alpha-ZnCl2; r2SCAN and r2SCAN+rVV10 (remark: signs depend on the cell's orientation); Pockels coefficient r63 -3.15 pm/V; Pockels coefficient r41 -2.26 pm/V
C2HAgN4O2 (space group P21/c); r2SCAN+rVV10; number of 4d electrons per silver atom in filled states 9.8; centre of gravity of the occupied Ag 4d states with respect to the top of the valence band -1.69 eV; number of 2p electrons per carbon atom in filled states 2.2; centre of gravity of the occupied C 2p states with respect to the top of the valence band -5.61 eV; number of 2p electrons per oxygen atom in filled states 4.4; centre of gravity of the occupied O 2p states with respect to the top of the valence band -4.23 eV
Pt2SbTe3 (space group P-3m1); r2SCAN+rVV10; calculated band gap in the presence of spin-orbit coupling 0.00 eV
Rh3Ni(10-10) (space group P63/mmc); r²SCAN; surface energy 2.19 J/m2